First-principles data

r2SCAN + spin-orbit coupling predicts that Ni2IrPd (Pmmm) has a Ni orbital moment for magnetization along the b axis of 0.049 Bohr magnetons.
r2SCAN + spin-orbit coupling predicts that Nb3Fe8Cu (R3m) has a mL(Cu) with spins along the c direction of -0.003 Bohr magnetons and a local orbital moment on Cu for spin quantisation along the a axis of 0.001 Bohr magnetons.
r2SCAN + spin-orbit coupling predicts that V2Co3Ni3 (Pmmm) has a V orbital moment for magnetization along the b axis of -0.015 Bohr magnetons and a local orbital moment on V for spin quantisation along the a axis of -0.014 Bohr magnetons.
r2SCAN + spin-orbit coupling predicts that TiVS4 (C2/m) has a V orbital moment for magnetization along the b axis of -0.020 Bohr magnetons.
r2SCAN + spin-orbit coupling gives VF3·3H2O (R3m) a mL(V) with spins along the c direction of -0.024 Bohr magnetons and a local orbital moment on V for spin quantisation along the a axis of -0.034 Bohr magnetons.